At the HSE06 with spin–orbit coupling level, Cu2InAlTe4 (space group I-4) shows an undoped Seebeck coefficient α at 900 K (scattering rate ∝ DOS) of -388 uV/K. According to r2SCAN with spin–orbit coupling, half-Heusler HfRhSb (remark: The undoped crystal's own electrons and holes change the coefficient by 10 μV/K or more up to 10¹⁸ per cm³ at 900 K, and the second set's often at heavier doping and lower temperature too. Those values hang on the gap, and on giving electrons and holes the same relaxation time. HSE06 gives these bands a gap of 1.44 eV) has an undoped Seebeck coefficient α at 600 K (scattering rate ∝ DOS) of 774 uV/K and an undoped Seebeck coefficient α at 900 K (scattering rate ∝ DOS) of 502 uV/K. According to r2SCAN with spin–orbit coupling, Ca1 Sc2 Se4 (space group P2/m, No. 10) (remark: The undoped crystal's own electrons and holes change the coefficient by 10 μV/K or more up to 10¹⁸ per cm³ at 900 K, and the second set's often at heavier doping and lower temperature too. Those values hang on the gap, and on giving electrons and holes the same relaxation time. r2SCAN usually makes a gap too narrow. HSE06 gives these bands a gap of 1.42 eV) has an undoped Seebeck coefficient α at 600 K (scattering rate ∝ DOS) of 231 uV/K and an undoped Seebeck coefficient α at 900 K (scattering rate ∝ DOS) of 99 uV/K. According to r2SCAN with spin–orbit coupling, Co2 Se4 Zn1 (space group Fd3̄m, No. 227) (remark: The undoped crystal's own electrons and holes change the coefficient by 10 μV/K or more up to 10¹⁸ per cm³ at 300 K, up to 10²⁰ at 600 K and up to 10²⁰ at 900 K, and the second set's often at heavier doping and lower temperature too. Those values, of which some even have their sign reversed, hang on the gap, and on giving electrons and holes the same relaxation time. r2SCAN usually makes a gap too narrow. HSE06 gives these bands a gap of 0.91 eV) has an undoped Seebeck coefficient α at 300 K (scattering rate ∝ DOS) of -221 uV/K, an undoped Seebeck coefficient α at 600 K (scattering rate ∝ DOS) of -44 uV/K and an undoped Seebeck coefficient α at 900 K (scattering rate ∝ DOS) of -9 uV/K. At the r2SCAN with spin–orbit coupling level, full-Heusler Fe₂VAl (remark: The undoped crystal's own electrons and holes change the coefficient by 10 μV/K or more up to 10¹⁹ per cm³ at 300 K, up to 10²⁰ at 600 K and up to 10²⁰ at 900 K, and the second set's often at heavier doping and lower temperature too. Those values, of which some even have their sign reversed, hang on the gap, and on giving electrons and holes the same relaxation time) shows an undoped Seebeck coefficient α at 300 K (scattering rate ∝ DOS) of -201 uV/K, an undoped Seebeck coefficient α at 600 K (scattering rate ∝ DOS) of -151 uV/K and an undoped Seebeck coefficient α at 900 K (scattering rate ∝ DOS) of -124 uV/K. At the r2SCAN with spin–orbit coupling level, Nb2 S9 (space group P1̄, No. 2) (remark: The undoped crystal's own electrons and holes change the coefficient by 10 μV/K or more up to 10¹⁸ per cm³ at 900 K, and the second set's often at heavier doping and lower temperature too. Those values hang on the gap, and on giving electrons and holes the same relaxation time. r2SCAN usually makes a gap too narrow. HSE06 gives these bands a gap of 2.04 eV) shows an undoped Seebeck coefficient α at 600 K (scattering rate ∝ DOS) of -439 uV/K and an undoped Seebeck coefficient α at 900 K (scattering rate ∝ DOS) of -294 uV/K. At the HSE06 level, NdSb (space group Fm-3m) shows an undoped Seebeck coefficient α at 300 K (scattering rate ∝ DOS) of 0 uV/K, an undoped Seebeck coefficient α at 600 K (scattering rate ∝ DOS) of -1 uV/K and an undoped Seebeck coefficient α at 900 K (scattering rate ∝ DOS) of -2 uV/K. According to r2SCAN with spin–orbit coupling, Cu2 S2 Se2 Si1 Zn1 (space group C2, No. 5) has an undoped Seebeck coefficient α at 900 K (scattering rate ∝ DOS) of -664 uV/K.